{"formula": "PrRhGe3", "sg": "I4mm", "case": "electrons", "xc": "HSE06", "900 K Seebeck coefficient when doped to 1e+18 carriers per cubic centimeter [uV/K]": 0, "900 K Seebeck coefficient when doped to 1e+19 carriers per cubic centimeter [uV/K]": 0, "900 K Seebeck coefficient when doped to 1e+20 carriers per cubic centimeter [uV/K]": 0, "900 K Seebeck coefficient when doped to 1e+21 carriers per cubic centimeter [uV/K]": -1}